Calculated properties

Within LAK, CdSnTeO₆ (space group P312, trigonal) is found to have a unit-cell volume (9 atoms) of 118.5 Å³. Within DFT-LDA, GeSiC (space group Ima2, orthorhombic) is found to have a unit-cell volume (12 atoms) of 158.6 Å³. Ag₂In₂Mo₉S₁₁ (space group C2/c, monoclinic) was studied in HSE06 hybrid DFT, where its unit-cell volume (96 atoms) equals 1896 Å³ and its volume per atom equals 19.75 Å³. BiIn3Se6 (space group Pm) was studied in r²SCAN+D3(BJ)+SOC, where its unit-cell volume equals 269.5 Å³ and its number of atoms in the cell equals 10. Within MACE-MPA-0 (machine-learned potential), Mo₃Ir (space group P3m1, trigonal) is found to have a unit-cell volume (Z = 3) of 185.0 Å³. Pd₂CuZn (space group C2/m, monoclinic) was studied in HSE06 hybrid DFT, where its unit-cell volume equals 112.8 Å³, its number of formula units Z equals 2 and its volume per atom equals 14.10 Å³. Within r2SCAN meta-GGA, Ag₂ZnCl₄ (space group I4̄2m, tetragonal) is found to have a unit-cell volume of 385.3 Å³ and a number of formula units Z of 2. MnScO₃ (space group P2₁/c, monoclinic) was studied in r²SCAN+U, where its unit-cell volume equals 210.8 Å³ and its number of atoms in the cell equals 20. ScGaSe₂Te (space group R3m, rhombohedral) was studied in PBE+D3(BJ), where its unit-cell volume (hexagonal axes) equals 363.5 Å³, its number of atoms in the cell equals 15 and its volume per atom equals 24.23 Å³. Within MACE-MPA-0 (machine-learned potential), MnP-type PdSi (space group Pnma) is found to have a unit-cell volume (Z = 4) of 117.7 Å³ and a volume per atom of 14.71 Å³. Ir₃Pt₄Cu₂ (space group I4/mmm, tetragonal) was studied in r²SCAN+rVV10, where its unit-cell volume (Z = 2) equals 251.1 Å³. Within r2SCAN meta-GGA, Ru₂Ni₃Al₃Si₂ (space group Amm2, orthorhombic) is found to have a unit-cell volume (Z = 2) of 239.5 Å³.